Simulation summary

| Formula | Space group | System | Method | Result |
|---|---|---|---|---|
| GaNbMoO7 | Cm | no spin | r²SCAN+rVV10 | theoretical density 4.78 g/cc; cohesive energy Ec 5.89 eV per atom |
| BaScTi₂O₆ | P4/mmm, tetragonal | in the unit cell of BaLaTi₂O₆ | DFT-r2SCAN | mean NN distance 2.112 angstrom; ⟨d⟩ from the Sc site to its 12 NNs 2.702 angstrom |